Calculated properties

With HSE06 hybrid DFT, we obtain for SrAuO2 [#12] a computed direct gap Eg^dir of 2.94 eV and a computed electronic band gap Eg with SOC included of 2.82 eV.

Calculations on a Si-on-Al substitution in Cu2Al2Te3Se [#5] with r2SCAN+rVV10 with HSE06 band edges yield a 0–0 transition energy for hole capture starting from charge state 0 of 1.32 eV, an E_rel (h⁺ capture at q = 0) of 0.30 eV, a ⟨ħω⟩ (h⁺ capture, initial q = 0) of 19 meV, a lower-bound Huang-Rhys factor for capture of a hole by the defect with charge 0 of 15.4, a crossing-point barrier for nonradiative multiphonon hole capture by the center in charge state 0 of 0.89 eV and an emission maximum assuming radiative hole capture by a center of charge 0 of 1.03 eV.

With r2SCAN+rVV10, we obtain for Sr4P3 [#220] a P 3p orbital occupancy per atom of 4.8 and a barycentre of the filled part of the P 3p band referenced to the Fermi energy of -0.87 eV.

With r2SCAN meta-GGA, we obtain for MnNi12Si3 [#123] a magnetization M of 0.44 μB per atom.

With r2SCAN shifted to the HSE06 gap, we obtain for CsNpSbO6 [#74] a direct-transition absorption onset at α = 1 × 10⁴ cm⁻¹ of 3.73 eV, a computed E_onset − Eg of 0.80 eV, a direct-transition absorption onset at α = 10 × 10⁴ cm⁻¹ of 3.95 eV, an optical absorption coefficient for vertical transitions at a wavelength of 589 nm of 0.00 per μm and a theoretical maximum power conversion efficiency of a 0.5 μm thick solar cell from direct absorption of 0.5 %.

Calculations on HfGeO4(001) (scheelite structure) with a Ni(001) overlayer with r2SCAN+rVV10 (remark: this method failed a lab check: a work of adhesion's change between two substrates) yield a reversible work per unit area to separate the interface into two free surfaces of 1.56 J/m², a work of adhesion (capped at twice the metal surface energy) of 1.56 J/m² and an equilibrium contact angle of 118 deg.

Calculations on holes in CsNbF6 [#148] with r2SCAN + spin-orbit coupling (remark: The holes are so heavy that they may hop rather than move in bands, which the calculation assumes) yield a maximum PF/τ at 300 K of 5.7 ×10¹⁰ W/(m K² s), a maximum PF/τ at 600 K of 5.6 ×10¹⁰ W/(m K² s) and a maximum PF/τ at 900 K of 5.3 ×10¹⁰ W/(m K² s).

With r2SCAN meta-GGA, we obtain for laurionite-type Ba(OH)Cl an electron effective mass m* of 0.59 m_e.

Calculations on Mo2CuGa5 [#65] with r2SCAN meta-GGA yield a Fermi-level DOS projected onto Mo 4d orbitals (per eV per Mo atom) of 0.27, a Fermi-level DOS projected onto Cu 3d orbitals (per eV per Cu atom) of 0.049, a Fermi-level DOS projected onto Ga 4s orbitals (per eV per Ga atom) of 0.003 and a Fermi-level DOS projected onto Ga 4p orbitals (per eV per Ga atom) of 0.023.

With r2SCAN meta-GGA, we obtain for Ca2Ni6SiP [R-3m] an average volume per atom of 15.3 Å³ per atom.

With LDA+SOC, we obtain for Fr2KH3 [#139] (remark: without LO-TO splitting) a maximum zone-center phonon frequency (no LO-TO splitting) of 688 cm⁻¹.

Calculations on ludlockite PbFe4As10O22 with r2SCAN+U+rVV10 yield a largest spin magnetic moment in an atom-centered sphere of 4.02 μ_B.

Calculations on Cu4O(PO4)2 [#2] with r2SCAN meta-GGA yield a stiffness coefficient c45 of 0.9 GPa, a stiffness coefficient c46 of -1.3 GPa and a stiffness coefficient c56 of -5.0 GPa.

Calculations on CrPt2Cu [#123] with r2SCAN meta-GGA yield an unscreened plasma frequency of 5.03 eV, a Fermi velocity vF (rms) of 5.60 ×10⁵ m/s, a ρλ of 11.9 ×10⁻¹⁶ Ω m², a minimum plasma frequency of 4.69 eV, a maximum Drude plasma frequency of 5.19 eV and a best-axis ρλ of 11.5 ×10⁻¹⁶ Ω m².

With r2SCAN+rVV10, we obtain for Ba2SnGeN [#11] an electronic density of states at the Fermi level N(EF) of 0.30 per eV per atom.

With Eliashberg theory (on r2SCAN's linear response, with PBEsol's spin-orbit correction), we obtain for TaW5 [Cmmm] an electronic heat capacity coefficient calculated with r2SCAN, after any correction for spin-orbit interaction of 5.90 mJ/(mol K²), a r2SCAN superconducting critical temperature from the anisotropic Eliashberg equations with any spin–orbit coupling (SOC) correction applied of 0.0 K, an electron-phonon coupling constant of 0.19, an isotropic Eliashberg Tc (r2SCAN, SOC-corrected where applicable) of 0.0 K, a λ⟨ω²⟩ (r2SCAN, with any SOC correction) of 77 meV² and an ω_log (r2SCAN, with any SOC correction) of 18.4 meV.

Calculations on V6O7F5 [#1] with r2SCAN+U yield an effective mass of holes in a direction inclined at 4° to [1−10] of 1.7 m_e, an effective mass of holes in a direction inclined at 13° to [110] of 6.9 m_e and a valence-band hole effective mass at an angle of 3° to the reciprocal axis c* of 21 m_e.

Calculations on Rb3Tl4Cl8 [#12] with HSE06 hybrid DFT yield a magnitude of the largest Tl magnetic moment within atomic spheres of 0.30 μ_B.

With r2SCAN+U, we obtain for Mn3B7O13I [#219] a vibrational Helmholtz energy A_vib at 50 K of 110 meV per atom, a vibrational Helmholtz energy A_vib at 100 K of 109 meV per atom, a vibrational Helmholtz energy A_vib at 200 K of 103 meV per atom, a vibrational Helmholtz energy A_vib at 298 K of 93 meV per atom, a vibrational Helmholtz energy A_vib at 600 K of 33 meV per atom and a vibrational Helmholtz energy A_vib at 1000 K of -96 meV per atom.

With r2SCAN meta-GGA, we obtain for CsNdO2 [#194] a one-dimensional rms displacement of Cs atoms at 0 K of 0.042 Å, a one-dimensional rms displacement of Nd atoms at 0 K of 0.033 Å and a one-dimensional rms displacement of O atoms at 0 K of 0.061 Å.

With r2SCAN meta-GGA, we obtain for Sr2GaZrS5 [#36] an average volume per atom of 23.0 Å³ per atom.

With r2SCAN meta-GGA, we obtain for D022-MgAl3 an intensity reflection coefficient at 450 nm of 88 %, an intensity reflection coefficient at 550 nm of 86 %, an intensity reflection coefficient at 633 nm of 84 % and an intensity reflection coefficient at 650 nm of 81 %.

With r2SCAN+rVV10, we obtain for C6H12N2S2 [#14] a convex hull distance ΔE_hull of 147 meV per atom, a cohesive energy of the solid of 4.20 eV/atom and a density of 1.50 g/cm³.

With a dielectric-dependent hybrid + spin-orbit coupling, we obtain for AgNbO3/SrSnO3, pseudomorphic on PrScO3(001) (remark: this method failed a lab check: barrier for electrons) a barrier height for electrons going from AgNbO3 to SrSnO3 of 0.721 eV.

Calculations on Sr2Mg6Si3 [#189] with r2SCAN meta-GGA yield a reflectance dip wavelength of 740 nm and a reflectivity at the dip wavelength of 43 %.

Calculations on BaMn(BO3)2 [R-3] with r2SCAN+U yield an average volume per atom of 11.8 Å³ per atom.

With r2SCAN shifted to the HSE06 gap, we obtain for Pb2OsO5(OH) [#8] a long-wavelength refractive index of 2.88, an ε_inf of 8.30, a static electronic birefringence of 0.589, a Δn at 589 nm of 0.932 and a direct-transition absorption onset at α = 1 × 10⁴ cm⁻¹ of 1.42 eV.

With HSE06 hybrid DFT, we obtain for Ba3InN [#38] a computed VBM–CBM gap of 0.00 eV.

With r2SCAN+rVV10, we obtain for a (001) slab of Cs3HgBr5 [#62] (Br-terminated, with Br and 2 Cs beneath) a height of occupied surface states above the valence-band maximum (VBM) of 0.39 eV and an isotropic surface stress f (tensile positive) of -0.1 N/m.

Calculations on fcc Al(110)/cubic KMgF3(110), coincidence cell 3 with r2SCAN+rVV10 yield a closest atomic contact across the interface of 1.82 Å and a dipole-induced potential shift at the interface of 0.955 eV.

Calculations on Ba4Bi2N [I4/mmm] with r2SCAN+rVV10 yield a shear modulus of 16.9 GPa, a Young's modulus of 43.7 GPa, a Poisson ratio of 0.29, a density of 6.24 g/cm³, a modulus of hydrostatic compression of 35.3 GPa and an A^U of 0.29.

With r2SCAN meta-GGA, we obtain for a (001) slab of LaPt3Ga4 [#123] (terminated by half a layer of La, with Pt beneath) an outward displacement of the outermost La atoms relative to the slab centre of -0.62 Å.